Calculated properties

| formula | space group | theory | result | lab value |
|---|---|---|---|---|
| VTiMg₁₄O₁₆ | Pmmm | r²SCAN+U | E above hull 49 meV atom⁻¹; ρ 3.80 g/cm3 | - |
| C2H3N5O2 | P21/c | r²SCAN+rVV10 | E above hull 583 meV atom⁻¹; cohesive energy (E_coh) 4.30 eV per atom; ρ 1.80 g/cm3 | - |
| C₃H₆AuIN₂S | P2₁/c | r²SCAN+rVV10 | E above hull 146 meV atom⁻¹; cohesive energy (E_coh) 4.09 eV per atom; ρ 3.94 g/cm3; E_form (SOC) -0.150 eV per atom | - |
| InAcSe₃ | C2/m | r²SCAN+rVV10 | E above hull 49 meV atom⁻¹; cohesive energy (E_coh) 4.41 eV per atom; ρ 6.44 g/cm3; E_form (SOC) -1.489 eV per atom | - |
| poitevinite (CuSO₄·H₂O) | - | r²SCAN+U+rVV10 | E above hull 0.0 meV atom⁻¹; ρ 3.43 g/cm3 | - |
| CdBr₂ | R-3m | r²SCAN+rVV10 | E above hull 0.0 meV atom⁻¹; cohesive energy (E_coh) 2.48 eV per atom; ρ 5.24 g/cm3 | CdBr2 (C19, R-3m): density 5.192 g/cm³ |
| C₁₁H₁₂F₆ | P-1 | r²SCAN+rVV10 | E above hull 180 meV atom⁻¹; cohesive energy (E_coh) 4.66 eV per atom; ρ 1.66 g/cm3 | - |
| UAgCl₆ | C2/m | r²SCAN+rVV10 | E above hull 11 meV atom⁻¹; cohesive energy (E_coh) 3.81 eV per atom; ρ 4.30 g/cm3; E_form (SOC) -1.691 eV per atom | - |